DFT results

Hg2PoTe in P4/mmm
functional: DFT (r2SCAN)
unit cell volume (4 atoms): 117.6 Å³
volume per atom: 29.40 Å³

HfSnCl8 in P2
functional: PBE+D3(BJ)
cell volume V: 274.5 Å³
number of formula units Z: 1

ordered Ba2NCl0.2Br0.8 in R-3m, No. 166
functional: DFT-PBEsol
cell volume V (hexagonal axes, 60 atoms): 1707 Å³

Al3Fe2 in I4/mmm, No. 139
functional: rev-vdW-DF2
cell volume V: 122.6 Å³
number of atoms in the cell: 10

Pu2Na2O7 in C2/m, No. 12
functional: DFT (r2SCAN)
cell volume: 625.7 Å³
number of atoms in the cell: 44

ordered Sn0.25Si0.75 in Cmcm, No. 63
functional: PET-OMat-S (machine-learned potential)
volume of the conventional unit cell: 381.5 Å³
number of atoms in the cell: 16

Al2Cr3MoC2 in P3m1, No. 156
functional: PET-OMat-S (machine-learned potential)
unit-cell volume (Z = 1): 93.85 Å³

Bi2Ba5O2 in P4/mmm, No. 123
functional: HISS+SOC
cell volume V (9 atoms): 306.8 Å³

MnMg3Si2O8 in P2_1/c, No. 14
functional: PBE+U
cell volume V: 307.7 Å³
number of formula units Z: 2

LaKSe2 in R-3m, No. 166
functional: MS2
unit cell volume (hexagonal axes, 12 atoms): 385.3 Å³

TiSSe in P-3m1
functional: PBE+D3(BJ)
volume of the unit cell (Z = 2): 118.8 Å³

RhZrAs in F-43m, No. 216
functional: GAM
unit cell volume: 228.3 Å³
number of formula units Z: 4

elpasolite AlKCs2F6
functional: DFT (r2SCAN)
unit cell volume (40 atoms): 697.2 Å³

ZrSc2S4 in I4/mmm, No. 139
functional: DFT (r2SCAN)
unit-cell volume: 274.0 Å³
number of formula units Z: 2
volume per atom: 19.57 Å³

Ta2Cu2Se5 in P2, No. 3
functional: r²SCAN+rVV10
volume of the unit cell (72 atoms): 1568 Å³

A15 IrV3 in Pm-3n, No. 223
functional: revTPSS
unit cell volume: 106.4 Å³
number of formula units Z: 2

Co4Al5Si in C2/m
functional: DFT (r2SCAN)
volume of the conventional unit cell (Z = 2): 260.0 Å³
volume per atom: 13.00 Å³

PdCoNi2 in F-43m
functional: AM05
unit cell volume: 186.6 Å³
number of formula units Z: 4
volume per atom: 11.66 Å³

TiFeSbO6 in P4_2nm, No. 102
functional: r²SCAN+U
unit cell volume: 196.0 Å³
number of formula units Z: 2
volume per atom: 10.89 Å³

AlW4Ta5 in P4/mmm, No. 123
functional: DFT-PBEsol
unit-cell volume (Z = 1): 165.1 Å³

Mg3In3Sn2 in Pmmm
functional: DFT (r2SCAN)
cell volume: 191.7 Å³
number of atoms in the cell: 8
volume per atom: 23.96 Å³

SbS2 in C2/m, No. 12
functional: DFT (LDA)
unit-cell volume (Z = 4): 262.5 Å³

InSe in R3m
functional: PET-OMat-S+D3(BJ) (machine-learned potential)
unit cell volume (hexagonal axes, 12 atoms): 351.5 Å³

Be4B6O13 in R3m, No. 160
functional: hybrid DFT (HSE06)
cell volume (hexagonal axes): 529.9 Å³
number of atoms in the cell: 69
volume per atom: 7.680 Å³

Pd3Zn in Pmmm
functional: rev-vdW-DF2
unit cell volume (Z = 1): 58.49 Å³
volume per atom: 14.62 Å³

TiAgGa2 in Fm-3m
functional: DFT-PBE
unit-cell volume: 268.3 Å³
number of formula units Z: 4
volume per atom: 16.77 Å³

NbTiPbBaO6 in I4/mmm, No. 139
functional: MACE-MPA-0 (machine-learned potential)
unit cell volume (Z = 4): 544.0 Å³

AlB2-type NbB2 in P6/mmm, No. 191
functional: DFT-PBEsol
cell volume V: 27.28 Å³
number of formula units Z: 1
volume per atom: 9.092 Å³

GeSi4C in P3m1, No. 156
functional: DFT-PBEsol
unit cell volume (Z = 1): 104.1 Å³
volume per atom: 17.35 Å³

Cu2NiO4 in Imma
functional: CHGNet 0.3.0 (machine-learned potential)
remark: doubtful: it relaxed to a cell whose proportions differ from the given one's by over 8%
unit-cell volume (28 atoms): 283.6 Å³
volume per atom: 10.13 Å³

ZrTe2 in Cmc2_1, No. 36
functional: PBE+D3(BJ)
cell volume V: 349.1 Å³
number of atoms in the cell: 12
volume per atom: 29.09 Å³

eitelite Na2MgC2O6
functional: HSE06+D3
cell volume V (hexagonal axes): 334.6 Å³
number of formula units Z: 3